[DFT (r2SCAN)] CaHfSb₂ (space group R3̄m, no. 166): conventional cell volume (hexagonal axes, Z = 3) = 336.1 Å³
[DFT (r2SCAN)] La₆RuAg₅ (space group Cmmm, no. 65): volume of the conventional unit cell (Z = 2) = 640.6 Å³
[DFT (r2SCAN)] Mg₃O₂Se (space group Cc, no. 9): unit cell volume (Z = 4) = 369.8 Å³, volume per atom = 15.41 Å³
[DFT (PBEsol)] Cr₄N₃ (space group I4/mmm, no. 139) (remark: doubtful): unit cell volume = 124.5 Å³, number of atoms in the cell = 14, volume per atom = 8.896 Å³
[DFT (r2SCAN)] Co₂NiGa₃ (space group P4/mmm, no. 123): unit cell volume = 69.95 Å³, number of atoms in the cell = 6, volume per atom = 11.66 Å³
[DFT (r2SCAN)] Pb2PaZrO8 (space group Cmmm): conventional cell volume = 352.6 Å³, number of atoms in the cell = 24
[DFT (r2SCAN)] Hf₃ZrN (space group Pm3̄m, no. 221): volume of the unit cell = 91.74 Å³, number of formula units Z = 1, volume per atom = 18.35 Å³
[DFT-LDA] ZrTa₂C₃ (space group P3̄m1, no. 164): volume of the conventional unit cell = 68.02 Å³, number of formula units Z = 1
[BEEF-vdW] orthorhombic perovskite ScAlO₃: unit-cell volume (Z = 4) = 191.8 Å³, volume per atom = 9.590 Å³
[EAM (force field)] Co₄Ni₃Ag (space group P4̄m2, no. 115): volume of the conventional unit cell (8 atoms) = 95.84 Å³
[r2SCAN+D4] InGa₃Te₄ (space group P3m1, no. 156): cell volume V = 255.4 Å³, number of formula units Z = 1
[DFT (PBE)] SrZrMoO₆ (space group P2₁2₁2, no. 18): cell volume V (18 atoms) = 256.1 Å³, volume per atom = 14.23 Å³
[DFT (PBEsol)] Sr₂ScTaO₆ (space group P2₁/c, no. 14): volume of the unit cell = 258.4 Å³, number of formula units Z = 2
[r2SCAN+rVV10] D022 TaNi₃: unit-cell volume = 95.15 Å³, number of formula units Z = 2
[DFT (r2SCAN)] Co3WN5 (space group Cm): volume of the unit cell (126 atoms) = 1303 Å³
[DFT (r2SCAN)] Hf2MoC3 (space group C2/m): unit cell volume = 279.4 Å³, number of formula units Z = 4
[SevenNet-l3i5 (machine-learned potential)] LiBS₂ (space group R3m, no. 160): unit-cell volume (hexagonal axes, Z = 3) = 178.9 Å³
[DFT (r2SCAN)] Rb₂GeCl₂Br₄ (space group C2/m, no. 12): cell volume V = 560.1 Å³, number of atoms in the cell = 18
[r2SCAN+U] CuZnSnO₄ (space group Imma, no. 74): unit cell volume (28 atoms) = 323.1 Å³
[DFT (PBE)] MgBe₅N₄ (space group P2₁/m, no. 11): unit-cell volume (20 atoms) = 148.8 Å³
[DFT (r2SCAN)] CaBi₂O₆ (space group P3̄1m, no. 162): volume of the conventional unit cell = 132.7 Å³, number of atoms in the cell = 9, volume per atom = 14.74 Å³
[r2SCAN+rVV10] ZnSnWSe₅ (space group P1̄, no. 2): unit cell volume (Z = 8) = 1518 Å³
[DFT (r2SCAN)] Mn₆Fe₄Ge₃Si₃ (space group P6̄2m, no. 189): volume of the conventional unit cell = 206.4 Å³, number of formula units Z = 1
[MACE-MPA-0 (machine-learned potential)] SbAuF₆ (space group R3̄, no. 148): unit cell volume (hexagonal axes, 24 atoms) = 452.0 Å³
[DFT (r2SCAN)] Rh₂CdSn₃ (space group Fmmm, no. 69): unit cell volume (Z = 4) = 507.8 Å³
[DFT (PBE)] Ti₅ON₄ (space group I4/m, no. 87): cell volume (Z = 2) = 193.4 Å³
[DFT (r2SCAN)] PdPtAu (space group P4/nmm, no. 129): unit cell volume = 95.40 Å³, number of formula units Z = 2
[DFT (r2SCAN)] HfSH₂ (space group R3m, no. 160): unit cell volume (hexagonal axes, Z = 3) = 131.5 Å³
[r2SCAN+rVV10] PdGeS (space group Pca2₁, no. 29): cell volume V = 204.7 Å³, number of formula units Z = 4
[MACE-MPA-0 (machine-learned potential)] CaAl₂S₄ (space group P4̄2m, no. 111): volume of the conventional unit cell (7 atoms) = 176.5 Å³
[PET-MAD-S 1.6 (machine-learned potential)] Ca₂Ag₃Au₃Ga₄ (space group Imm2, no. 44): volume of the unit cell = 467.1 Å³, number of formula units Z = 2
[DFT (r2SCAN)] KBa₂NbO₅ (space group C2, no. 5): unit cell volume = 646.6 Å³, number of formula units Z = 4